According to DFT-r2SCAN, BaRhAsO6 in P312 has a cell volume (9 atoms) of 128.5 Å³. According to DFT-r2SCAN, Rb3SbO3 in P213 has a volume of the unit cell (Z = 4) of 668.9 Å³ and a volume per atom of 23.89 Å³. At the r2SCAN+rVV10 level, hexagonal Na₃Ba₃Bi₂Sb in P6̄2m shows a volume of the unit cell of 324.0 Å³ and a number of formula units Z of 1. At the DFT-PBE level, MoIrB in P-62m shows a volume of the unit cell of 109.1 Å³, a number of atoms in the cell of 9 and a volume per atom of 12.12 Å³. At the r2SCAN+D3(BJ)-ATM+SOC level, tetragonal Cs₂SnCl₄I₂ in I4/mmm shows a cell volume of 640.9 Å³, a number of formula units Z of 2 and a volume per atom of 35.61 Å³. At the DFT-PBEsol level, tetragonal AgZn₂AlTe₄ in I4̄2m shows a volume of the conventional unit cell of 462.2 Å³ and a number of formula units Z of 2. According to DFT-PBEsol, rhombohedral CdZn₄Se₅ in R3m has a conventional cell volume (hexagonal axes) of 702.9 Å³, a number of formula units Z of 3 and a volume per atom of 23.43 Å³. According to rev-vdW-DF2, monoclinic PdTeI₂ in P2₁/m has a unit cell volume of 245.4 Å³ and a number of atoms in the cell of 8.